Sr2HFBr2 (space group P-4m2) was studied in MVS, where its electron band mass equals 0.52 m₀.
KSn4(PO4)3 (space group R3c) was studied in r2SCAN, where its electron band mass equals 1.70 m₀.
NaLi2ICl6 (space group P1) was studied in r²SCAN+rVV10, where its electron band mass equals 2.40 m₀.
Within r2SCAN, NaBGeO4 (space group I-4) is found to have an electron band mass of 0.52 m₀.
Within PBEsol, KCrS2O8 (space group P-3) (remark: doubtful) is found to have an electron band mass of 6.99 m₀.
Within TASK, In2PbI3Cl3 (space group P1) is found to have an electron band mass of 0.98 m₀.
Within r²SCAN+D3(BJ), CH3N3O2Se (space group P-1) (on the lattice of CH3N3O2S) (remark: doubtful) is found to have an electron band mass of 3.62 m₀.
BaBF5 (space group Pmn21) was studied in MGGAC, where its electron band mass equals 0.62 m₀.
Within rev-vdW-DF2, Sc3In3Ga2N8 (space group P2/m) is found to have an electron band mass of 0.20 m₀.
Within r2SCAN, ZrPtO4 (space group I41md) is found to have an electron band mass of 1.16 m₀.
Within HSE06, RbBeAs (space group P-6m2) is found to have an electron band mass of 0.28 m₀.
RbLaCuO3 (space group C2/m) was studied in r2SCAN, where its electron band mass equals 1.90 m₀.
Within PBEsol, Lu3Si5N9O (space group Pbcm) is found to have an electron band mass of 0.58 m₀.
Within MN12-L, BaMgS2O8 (space group R-3) is found to have an electron band mass of 0.48 m₀.
Within mBJ, Pb2AlTaO6 (space group R-3) is found to have an electron band mass of 1.24 m₀.
Within r2SCAN, Cs2AgH3 (space group C2/c) is found to have an electron band mass of 0.68 m₀.
LaBiF6 (space group Amm2) was studied in r2SCAN, where its electron band mass equals 1.20 m₀.
Cs3La2AcS6 (space group C2/m) was studied in r²SCAN+rVV10, where its electron band mass equals 0.57 m₀.
Ca2MgP2 (space group Cmc21) was studied in r2SCAN, where its electron band mass equals 0.41 m₀.
Within r²SCAN+rVV10, C26H22MnN12 (space group P-1) is found to have an electron band mass of 7.40 m₀.
Within r2SCAN, RbCr2RhO8 (space group C2/m) is found to have an electron band mass of 1.30 m₀.
Within r2SCAN, Ba3TeO6 (barium orthotellurate) (space group R-3) is found to have an electron band mass of 0.64 m₀.
Rb2TeCl4Br2 (space group I4/mmm) (on the lattice of Cs2TeCl4Br2) was studied in optB88-vdW, where its electron band mass equals 0.51 m₀.
Within r2SCAN, TlPt3O4 (space group Fm-3m) is found to have an electron band mass of 1.10 m₀.
Within TASK, Sb2TeO6 (space group Ccce) is found to have an electron band mass of 0.63 m₀.
V4OF11 (space group P1) was studied in r²SCAN+U, where its electron band mass equals 13.00 m₀.
Within LAK, Ag4Si2TeSSe4 (space group Cm) (1 + 1 superlattice) is found to have an electron band mass of 0.20 m₀.
B6P5As (space group Cm) was studied in GFN1-xTB (tight binding) (remark: doubtful), where its electron band mass equals 0.49 m₀.
Within r2SCAN, Ca2MnH6 (space group Fm-3m) is found to have an electron band mass of 1.70 m₀.
Within GLLB-SC, MgCd2S3 (space group P3m1) (+2.4% biaxial strain in the (0001) plane) is found to have an electron band mass of 0.21 m₀.
Within r²SCAN+rVV10, C5H4INO (space group Pna21) is found to have an electron band mass of 11.00 m₀.
CaZnTeO5 (space group C2/c) was studied in BEEF-vdW, where its electron band mass equals 0.37 m₀.